Calculated properties

[r2SCAN with HSE06 band edges] cubic scandium oxide in Ia-3, interstitial boron atom (remark: further charges may be stable): zero phonon line (hole capture at charge +1) = 3.73 eV, relaxation energy (hole capture at charge +1) = 2.00 eV, mean phonon energy (hole capture at charge +1) = 65 meV, classical barrier to nonradiative capture (hole capture at charge +1) = 0.38 eV, emission peak if radiative (hole capture at charge +1) = 1.73 eV, emission width at 300 K (hole capture at charge +1) = 0.92 eV
[r2SCAN with HSE06 band edges] MgSiAsP in I2₁2₁2₁, vacancy on the phosphorus sublattice (remark: further charges may be stable): zero phonon line (electron capture at charge +1) = 1.04 eV, mean phonon energy (electron capture at charge +1) = 20 meV
[r2SCAN with HSE06 band edges] CaCuN in P4₂/mmc, silicon at the nitrogen position (remark: further charges may be stable): zero phonon line (hole capture at charge -1) = 1.09 eV, relaxation energy (hole capture at charge -1) = 0.15 eV, emission peak if radiative (hole capture at charge -1) = 0.94 eV, emission width at 300 K (hole capture at charge -1) = 0.21 eV
[r2SCAN with HSE06 band edges] Na₅Hf₂F₁₃ in C2/m, oxygen at the fluorine position, 2d position, fractional coordinates 0, 0.5, 0.5: zero phonon line (electron capture at charge 0) = 5.17 eV, relaxation energy (electron capture at charge 0) = 2.30 eV, mean phonon energy (electron capture at charge 0) = 39 meV, lower bound on the Huang Rhys factor (electron capture at charge 0) = 59.5, emission peak if radiative (electron capture at charge 0) = 2.88 eV
[r2SCAN with HSE06 band edges] triclinic CaSi₂O₅, nitrogen at the oxygen position, atomic position 2i: 0.48, 0.28, 0.12: zero phonon line (electron capture at charge 0) = 4.92 eV, relaxation energy (electron capture at charge 0) = 1.61 eV, mean phonon energy (electron capture at charge 0) = 80 meV, lower bound on the Huang Rhys factor (electron capture at charge 0) = 20.2, emission peak if radiative (electron capture at charge 0) = 3.31 eV
[r2SCAN with HSE06 band edges] Al₂CS in I-42d, erbium at the aluminum position: zero phonon line (electron capture at charge +1) = 1.65 eV, relaxation energy (electron capture at charge +1) = 0.49 eV, mean phonon energy (electron capture at charge +1) = 42 meV, lower bound on the Huang Rhys factor (electron capture at charge +1) = 11.9, classical barrier to nonradiative capture (electron capture at charge +1) = 0.67 eV, emission peak if radiative (electron capture at charge +1) = 1.15 eV
[r2SCAN with HSE06 band edges] CaSnO3 in Pnma, Al on Sn's site: zero phonon line (electron capture at charge 0) = 2.86 eV, relaxation energy (electron capture at charge 0) = 1.07 eV, mean phonon energy (electron capture at charge 0) = 58 meV, lower bound on the Huang Rhys factor (electron capture at charge 0) = 18.7, classical barrier to nonradiative capture (electron capture at charge 0) = 0.75 eV, emission peak if radiative (electron capture at charge 0) = 1.79 eV
[r2SCAN with HSE06 band edges] Gd2S3-type Y2O3 in Pnma, Mn on Y's site, site 4c at 0.26 0.25 0.95 (remark: further charges may be stable): zero phonon line (hole capture at charge -1) = 2.28 eV, relaxation energy (hole capture at charge -1) = 1.10 eV, mean phonon energy (hole capture at charge -1) = 49 meV, lower bound on the Huang Rhys factor (hole capture at charge -1) = 22.5, classical barrier to nonradiative capture (hole capture at charge -1) = 0.32 eV, emission peak if radiative (hole capture at charge -1) = 1.18 eV
[r2SCAN with HSE06 band edges] PrHo₃S₆ in P2₁/m, manganese at the holmium position, Wyckoff 2e, x = 0.16, y = 0.25, z = 0.59: zero phonon line (electron capture at charge 0) = 1.16 eV
[r2SCAN with HSE06 band edges] RbBiCr₄O₁₄ in P2₁/c, interstitial hydrogen atom: zero phonon line (hole capture at charge 0) = 2.16 eV, relaxation energy (hole capture at charge 0) = 1.22 eV, emission peak if radiative (hole capture at charge 0) = 0.94 eV, emission width at 300 K (hole capture at charge 0) = 0.75 eV
[r2SCAN with HSE06 band edges] Ni₂Sc₂O₇ in Fd-3m, iron at the nickel position (remark: further charges may be stable): zero phonon line (hole capture at charge 0) = 1.21 eV, relaxation energy (hole capture at charge 0) = 0.15 eV, emission peak if radiative (hole capture at charge 0) = 1.06 eV, emission width at 300 K (hole capture at charge 0) = 0.21 eV
[r2SCAN with HSE06 band edges] K6Si2O7 in P21/c, N on O's site, site 2a at 0 0 0: zero phonon line (electron capture at charge 0) = 2.75 eV, relaxation energy (electron capture at charge 0) = 1.18 eV, mean phonon energy (electron capture at charge 0) = 77 meV, lower bound on the Huang Rhys factor (electron capture at charge 0) = 15.3, classical barrier to nonradiative capture (electron capture at charge 0) = 0.52 eV, emission peak if radiative (electron capture at charge 0) = 1.57 eV
[r2SCAN+rVV10 with HSE06 band edges] RbTi2Br9 in P2/c, Nb on Ti's site: zero phonon line (hole capture at charge 0) = 1.55 eV, relaxation energy (hole capture at charge 0) = 0.46 eV, mean phonon energy (hole capture at charge 0) = 29 meV, lower bound on the Huang Rhys factor (hole capture at charge 0) = 15.9, emission peak if radiative (hole capture at charge 0) = 1.09 eV
[r2SCAN with HSE06 band edges] Lu2Ge2O7 in P-1, Lu vacancy, site 2i at 0.23 0.45 0.24 (remark: further charges may be stable): zero phonon line (electron capture at charge -2) = 2.81 eV, relaxation energy (electron capture at charge -2) = 1.19 eV, mean phonon energy (electron capture at charge -2) = 55 meV, lower bound on the Huang Rhys factor (electron capture at charge -2) = 21.6, classical barrier to nonradiative capture (electron capture at charge -2) = 0.56 eV, emission peak if radiative (electron capture at charge -2) = 1.63 eV
[r2SCAN with HSE06 band edges] Ca₄Ta₂O₉ in P2₁/c, vacancy on the tantalum sublattice, Wyckoff 4e, x = 0.17, y = 0.51, z = 0.34: zero phonon line (electron capture at charge -4) = 2.82 eV, relaxation energy (electron capture at charge -4) = 0.98 eV, mean phonon energy (electron capture at charge -4) = 54 meV, lower bound on the Huang Rhys factor (electron capture at charge -4) = 18.2, classical barrier to nonradiative capture (electron capture at charge -4) = 0.86 eV, emission peak if radiative (electron capture at charge -4) = 1.84 eV
[r2SCAN+rVV10 with HSE06 band edges] GaPoBr in P2₁/c, vacancy on the gallium sublattice: zero phonon line (electron capture at charge 0) = 1.12 eV, relaxation energy (electron capture at charge 0) = 0.25 eV, mean phonon energy (electron capture at charge 0) = 19 meV, lower bound on the Huang Rhys factor (electron capture at charge 0) = 13.0, classical barrier to nonradiative capture (electron capture at charge 0) = 0.77 eV, emission peak if radiative (electron capture at charge 0) = 0.87 eV
[r2SCAN with HSE06 band edges] BaPd(SO₄)₂ in C2/m, lanthanum at the barium position: zero phonon line (hole capture at charge 0) = 2.08 eV, relaxation energy (hole capture at charge 0) = 1.24 eV, mean phonon energy (hole capture at charge 0) = 61 meV, lower bound on the Huang Rhys factor (hole capture at charge 0) = 20.4, classical barrier to nonradiative capture (hole capture at charge 0) = 0.14 eV, emission peak if radiative (hole capture at charge 0) = 0.84 eV
[r2SCAN with HSE06 band edges] strontium germanate in P-1, nitrogen at the oxygen position, atomic position 2i: 0.31, 0.63, 0.67: zero phonon line (electron capture at charge 0) = 2.89 eV, relaxation energy (electron capture at charge 0) = 1.15 eV, mean phonon energy (electron capture at charge 0) = 60 meV, lower bound on the Huang Rhys factor (electron capture at charge 0) = 19.2, classical barrier to nonradiative capture (electron capture at charge 0) = 0.66 eV, emission peak if radiative (electron capture at charge 0) = 1.74 eV
[r2SCAN with HSE06 band edges] CaFe2O4-type strontium yttrium oxide, vacancy on the yttrium sublattice, multiplicity 4, Wyckoff letter c, fractional position 0.08, 0.25, 0.39 (remark: further charges may be stable): zero phonon line (electron capture at charge -2) = 3.41 eV, relaxation energy (electron capture at charge -2) = 1.10 eV, mean phonon energy (electron capture at charge -2) = 47 meV, lower bound on the Huang Rhys factor (electron capture at charge -2) = 23.4, classical barrier to nonradiative capture (electron capture at charge -2) = 1.22 eV, emission peak if radiative (electron capture at charge -2) = 2.31 eV
[r2SCAN with HSE06 band edges] Sr2BiScO6 in P21/c, Eu on Sr's site: zero phonon line (hole capture at charge 0) = 2.66 eV, relaxation energy (hole capture at charge 0) = 0.54 eV, mean phonon energy (hole capture at charge 0) = 54 meV, lower bound on the Huang Rhys factor (hole capture at charge 0) = 10.1, classical barrier to nonradiative capture (hole capture at charge 0) = 2.08 eV, emission peak if radiative (hole capture at charge 0) = 2.12 eV
[r2SCAN with HSE06 band edges] α-quartz germanium dioxide, sulfur at the oxygen position (remark: further charges may be stable): zero phonon line (electron capture at charge +1) = 3.76 eV, relaxation energy (electron capture at charge +1) = 0.92 eV, mean phonon energy (electron capture at charge +1) = 60 meV, lower bound on the Huang Rhys factor (electron capture at charge +1) = 15.2, classical barrier to nonradiative capture (electron capture at charge +1) = 2.22 eV, emission peak if radiative (electron capture at charge +1) = 2.85 eV
[r2SCAN+rVV10 with HSE06 band edges] Ag2ZnSnTe4 in I-4, Sm on Ag's site, site 2c at 0 0.5 0.25 (remark: further charges may be stable): zero phonon line (electron capture at charge +1) = 0.52 eV, relaxation energy (electron capture at charge +1) = 0.40 eV, mean phonon energy (electron capture at charge +1) = 8 meV, lower bound on the Huang Rhys factor (electron capture at charge +1) = 53.3, classical barrier to nonradiative capture (electron capture at charge +1) = 0.01 eV
[r2SCAN with HSE06 band edges] Li₈TaNb₇O₂₄ in R3, titanium at the tantalum position (remark: further charges may be stable): zero phonon line (electron capture at charge 0) = 3.97 eV, relaxation energy (electron capture at charge 0) = 1.27 eV, mean phonon energy (electron capture at charge 0) = 57 meV, lower bound on the Huang Rhys factor (electron capture at charge 0) = 22.3, classical barrier to nonradiative capture (electron capture at charge 0) = 1.42 eV, emission peak if radiative (electron capture at charge 0) = 2.69 eV
[r2SCAN with HSE06 band edges] Ba₃Al₄O₉ in P-1, aluminum self-interstitial (remark: further charges may be stable): zero phonon line (hole capture at charge +1) = 3.18 eV, relaxation energy (hole capture at charge +1) = 0.99 eV, mean phonon energy (hole capture at charge +1) = 65 meV, lower bound on the Huang Rhys factor (hole capture at charge +1) = 15.3, classical barrier to nonradiative capture (hole capture at charge +1) = 1.20 eV, emission peak if radiative (hole capture at charge +1) = 2.18 eV